[HSE06] Mo2Nb3HfN6 in P3m1, trigonal: cell volume V (Z = 1) = 124.7 Å³
[AM05] Pb2TiSnO6 in P4/mmm: volume of the conventional unit cell = 127.9 Å³, number of formula units Z = 1
[r2SCAN-L] KTiO3 in C2/m: unit cell volume = 248.1 Å³, number of atoms in the cell = 20
[MACE-MPA-0 (machine-learned potential)] CrNbN2 in P-6m2, hexagonal: conventional cell volume (4 atoms) = 39.39 Å³, volume per atom = 9.848 Å³
[r2SCAN] Bi2SrSb2O9 in I4/mmm, tetragonal: unit-cell volume = 372.7 Å³, number of atoms in the cell = 28
[PET-OMAD-S (machine-learned potential)] BaCdBiBr in R-3m: conventional cell volume (hexagonal axes, Z = 6) = 835.1 Å³
[r2SCAN] Mn3NiS6 in P-31c, trigonal: unit cell volume (Z = 2) = 341.4 Å³
[PET-OMAD-S (machine-learned potential)] alpha-Sn: volume of the unit cell (8 atoms) = 278.3 Å³, volume per atom = 34.79 Å³